First-principles data

Formula & Symmetry & Theory & Result \\
\hline
Al(OH)F2 & I4122 & DFT (PBE) & unit-cell volume 488.8 Å³; number of atoms in the cell 40 \\
C8H6N2O2Se4 & P-1, triclinic & r2SCAN+D3(BJ) & volume of the conventional unit cell 288.3 Å³; number of atoms in the cell 22 \\